First-principles data

crystal, space group, functional, remark, result
Ba2FeTaO6 (barium iron tantalate), Fm-3m, HSE, not the ground state, conventional cell volume (40 atoms) 530.9 Å³; volume per atom 13.27 Å³
ZnCsAs, Cmcm, r²SCAN, -, conventional cell volume (12 atoms) 369.1 Å³; volume per atom 30.76 Å³
ordered Si0.5Ge0.5O2, P-421m, MACE-MPA-0 (machine-learned potential), -, conventional cell volume (12 atoms) 106.4 Å³
ScCl3, R-3, vdW-DF2, -, conventional cell volume (hexagonal axes) 657.1 Å³; number of atoms in the cell 24
Ni3Si2, Pmma, r²SCAN, -, conventional cell volume (Z = 2) 115.4 Å³; volume per atom 11.54 Å³
CdTe (cadmium(II) telluride), P42/mnm, r²SCAN, -, conventional cell volume (8 atoms) 297.1 Å³
CuAgCdGeS3Se, P1, GGA-PBEsol, -, conventional cell volume 172.0 Å³; number of atoms in the cell 8; volume per atom 21.50 Å³
BaRbPSe4, P21/m, r²SCAN+rVV10, -, conventional cell volume 439.6 Å³; number of atoms in the cell 14
Al2Pt4MnNb, P4/mmm, GGA-PBEsol, not the ground state, conventional cell volume 118.1 Å³; number of formula units Z 1
Fe3Si, Fm-3m, LAK, -, conventional cell volume (Z = 4) 190.6 Å³
defect chalcopyrite cadmium selenogallate, -, GGA-PBE, -, conventional cell volume 378.0 Å³; number of formula units Z 2
CrB-type vanadium monoboride, -, AM05, -, conventional cell volume 70.80 Å³; number of formula units Z 4
ScLiTe2, P-3m1, r²SCAN, -, conventional cell volume (Z = 1) 104.1 Å³; volume per atom 26.03 Å³
ScBiSb2Te6, R3m, LDA, -, "conventional cell volume (hexagonal axes, Z = 3) 931.1 Å³; volume per atom 31.04 Å³"
Ag2BaSiSe4, I222, r²SCAN+rVV10, -, conventional cell volume (16 atoms) 412.3 Å³
CuSbSe, Pnma, GGA-PBEsol, -, conventional cell volume (Z = 4) 290.1 Å³
PtSe2 (platinum(IV) selenide), Pnnm, MS0, -, conventional cell volume 123.4 Å³; number of atoms in the cell 6
RuSi (ruthenium monosilicide), Cmcm, r²SCAN-L, -, conventional cell volume 119.4 Å³; number of formula units Z 4
Mn2Au4Pd3, C2/m, PET-OMat-S (machine-learned potential), not the ground state, conventional cell volume 293.4 Å³; number of formula units Z 2
TaNaSeS, P3m1, r²SCAN, -, conventional cell volume (4 atoms) 76.00 Å³
Sr4BiSbO, Cmcm, MACE-MPA-0 (machine-learned potential), -, conventional cell volume (28 atoms) 882.5 Å³
Ag2PtPd3S6, P-3m1, r²SCAN+SOC, -, conventional cell volume (12 atoms) 222.9 Å³
NpTl4Se4, C2/m, r²SCAN+rVV10, -, conventional cell volume 543.1 Å³; number of formula units Z 2; volume per atom 30.17 Å³
TiMgGeO5, Amm2, SevenNet-l3i5 (machine-learned potential), -, conventional cell volume (32 atoms) 365.0 Å³; volume per atom 11.41 Å³
Ga6P2AsSb3, P3m1, GGA-PBEsol, -, conventional cell volume 295.8 Å³; number of formula units Z 1
ZnGeO3 (zinc metagermanate), Ibam, GGA-PBE, -, conventional cell volume (40 atoms) 574.7 Å³
GeSnO4, P21/c, r²SCAN, -, conventional cell volume 127.6 Å³; number of formula units Z 2
Y2LaB6, R-3m, r²SCAN, -, conventional cell volume (hexagonal axes) 349.1 Å³; number of atoms in the cell 27
MoSTe, P63mc, PET-OMat-S+D3(BJ) (machine-learned potential), -, conventional cell volume 121.8 Å³; number of formula units Z 2; volume per atom 20.29 Å³
TaAlMg2O6, R3, r²SCAN+rVV10, -, "conventional cell volume (hexagonal axes, 30 atoms) 303.9 Å³"
CdI2-type SiS2, P-3m1, optB88-vdW, -, conventional cell volume (Z = 1) 56.48 Å³
La3Al3Si, Imm2, r²SCAN, -, conventional cell volume 379.1 Å³; number of atoms in the cell 14